compound; symmetry; system; method; remark; result
Cr4 Fe1 Mg1 O8; F-43m; -; spin-polarised G0W0 from HSE06 (with PBEsol+U's spin-orbit coupling added); -; "splitting of the conduction edge between the spins by G0W0 from HSE06 with spin-orbit coupling 0.23 eV; band gap by G0W0 from HSE06 with spin-orbit coupling 3.28 eV; margin from the conduction edge up to the lowest empty d level by G0W0 from HSE06 with spin-orbit coupling 0.00 eV"
La3AgC; C2/m; -; r2SCAN; -; elastic constant (C46) -5.3 GPa
hexagonal Cd(0001)/HfO2(010) [Pbca] interface; -; -; r²SCAN+rVV10; -; shortest distance across 2.42 Å
Fe1 Se2 Tl1; C2/m; -; r²SCAN+rVV10; -; sizes of spin moments (with spin-orbit coupling, Fe) 3.24 μB
two-layer ThTe3 slab; -; -; r²SCAN+rVV10; this method failed a lab check: work of separation; work of separation 0.290 J/m²
Eu2O2S; P-3m1; -; r2SCAN; -; "resistivity times mean free path along worst axis 74.6 ×10⁻¹⁶ Ω m²; spin polarisation of current 100 %"
Be1 Cu2 O4; Pnma; -; HSE06; -; calculated least direct gap 2.01 eV
Ge1 Rb2 S4 Zn1; Fddd; -; r²SCAN+rVV10; -; "electron density of states mass 0.80 m_e; effective density of conduction states at 300 K 1.8e+19 per cm³; distance to the next conduction band 0.32 eV; hole mass 3.0 m_e; hole density of states mass 6.2 m_e; effective density of valence states at 300 K 3.8e+20 per cm³"
rubidium tetraiodozincate (Rb2ZnI4); P21/m; hole carriers; r²SCAN + spin-orbit coupling; -; "highest power factor over relaxation time (300 K) 6.6 ×10¹⁰ W/(m K² s); highest power factor over relaxation time (600 K) 16 ×10¹⁰ W/(m K² s); highest power factor over relaxation time (900 K) 20 ×10¹⁰ W/(m K² s)"
ZnAl4Sb4S; R3m; +3.38% shear strain between [0001] and [1-100]; r2SCAN; -; lowest optical phonon at the zone centre (negative if imaginary) 37.11 cm⁻¹
K3 S1 Sb1 Se3; R3c; -; r²SCAN+rVV10; -; "band centre from the valence band top (filled shells, Se 4p) -1.23 eV; electrons per atom (filled shells, S 3p) 4.9; band centre from the valence band top (filled shells, S 3p) -1.44 eV"
hexagonal Mn3Ge; P63/mmc; +0.75% uniaxial strain along [0001]; PBEsol+DMFT; -; "largest lasting moment of a d shell in the paramagnet 3.123 μB; largest instantaneous moment of a d shell 3.396 μB"
As1 Li3 S1 Se3; Cm; -; BEEF-vdW; -; energy of formation -0.8 eV per atom
YCo2Mg3; P6/mmm; -; PBEsol; -; lowest optical phonon at the zone centre (negative if imaginary) 63.52 cm⁻¹
Mg1 Sr1 Zn2; R3m; -; r²SCAN+D3(BJ); -; "density of states within about 0.2 eV of the Fermi level 0.499 states/eV per atom; mean Fermi velocity 6.242 10⁵ m/s"
Nb3 Pd1 Rh2; P4/mmm; -; r2SCAN; -; "interband ε2 (0.5 eV) 86; interband ε2 (0.75 eV) 45; interband ε2 (1 eV) 37; interband ε2 (1.25 eV) 33; interband ε2 (1.5 eV) 34; interband ε2 (2 eV) 31"